Calculated properties

r2SCAN+rVV10 run on CsCl-type thorium monotelluride finished: reflectance at 450 nm = 27 %, reflectance at 550 nm = 37 %, reflectance at 633 nm = 42 %, reflectance at 650 nm = 42 %
r2SCAN run on Ru2SbTe3 [Pm, #6] finished: reflectance at 450 nm = 47 %, reflectance at 550 nm = 46 %, reflectance at 633 nm = 46 %, reflectance at 650 nm = 45 %
r2SCAN run on ScHf2Zn2 [Cmcm, #63] finished: reflectance at 450 nm = 54 %, reflectance at 550 nm = 54 %, reflectance at 633 nm = 54 %, reflectance at 650 nm = 54 %
r2SCAN run on BaLaIn2Sn2 [P-3m1, #164] finished: reflectance at 450 nm = 48 %, reflectance at 550 nm = 47 %, reflectance at 633 nm = 46 %, reflectance at 650 nm = 46 %
r2SCAN run on TiNbMoZn [P4mm, #99] finished: reflectance at 450 nm = 57 %, reflectance at 550 nm = 54 %, reflectance at 633 nm = 57 %, reflectance at 650 nm = 58 %
r2SCAN run on ScGaSn [Cmcm] finished: reflectance at 450 nm = 55 %, reflectance at 550 nm = 60 %, reflectance at 633 nm = 63 %, reflectance at 650 nm = 63 %
r2SCAN run on Ti2TaMo [F-43m] finished: reflectance at 450 nm = 47 %, reflectance at 550 nm = 51 %, reflectance at 633 nm = 54 %, reflectance at 650 nm = 55 %
r2SCAN run on Pd12Bi3Sb [P4/mmm, #123] finished: reflectance at 450 nm = 63 %, reflectance at 550 nm = 65 %, reflectance at 633 nm = 66 %, reflectance at 650 nm = 66 %